Computed values

Q: What does r²SCAN+rVV10 shifted to the HSE06 gap give for HfCs2Br4F2 in I4/mmm?
A: The long-wavelength limit of the optical refractive index n∞ is 1.73, the optical permittivity ε_opt is 2.99, the refractive index at 589 nm is 1.76, the birefringence Δn at long wavelengths is 0.095, the birefringence value (Δn) at λ = 589 nm is 0.112 and the Abbe number (νd) is 32.

Task: estimate the r²SCAN result for BeTe(001) covered by Bi.
Answer: interface energy E_int 0.60 J/m^2

Task: estimate the r²SCAN result for Ho5Mg24 in I-43m.
Answer: σ_abs/V for a small spherical nanoparticle in water at λ = 400–700 nm 14 μm²/μm³ and σ_abs/V for a small spherical nanoparticle in water at λ = 700–1350 nm 3.5 μm²/μm³

Q: What does r²SCAN give for the Hf-vacancy pair (Hf_Al–V_Al) in θ-alumina?
A: The (+/0) charge transition level above the VBM is 0.19 eV, the (0/-) charge transition level above the VBM is 0.76 eV and the (-/2-) charge transition level above the VBM is 1.11 eV.

Q: What does r²SCAN+SOC give for Ba4Te3Se in Cmmm?
A: The intrinsic a-axis thermopower at 900 K is -409 uV/K, the intrinsic b-axis thermopower at 900 K is -392 uV/K and the intrinsic Scc(900 K) is -373 uV/K.

Q: What does r²SCAN+rVV10 give for CoTmI in P-3m1 (remark: 4f levels left out)?
A: The exfoliation energy is 15.0 meV/Å², the single-layer E_vac − E_VBM (E_vac − EF for a metal) is 4.323 eV, the calculated bandgap difference ΔEg (isolated layer minus bulk crystal) is 0.00 eV and the ΔE_vac across an isolated layer is 0.00 eV.

Task: estimate the r²SCAN with HSE06 band edges result for interstitial H in Y2ZnS4 in Pnma (in the growth that favours it most) (remark: further charges may be stable).
Answer: charge-state +1 formation energy (EF at the VB maximum) -0.30 eV and charge-state -1 formation energy (EF at the VB maximum) 3.82 eV

Task: estimate the r²SCAN result for Zn2Na3SbO6 in C2/m.
Answer: E_above_hull 0.0 meV/atom, cohesive energy 3.93 eV per atom, crystallographic density Dx 5.21 g/cm³ and formation energy with SOC -1.776 eV per atom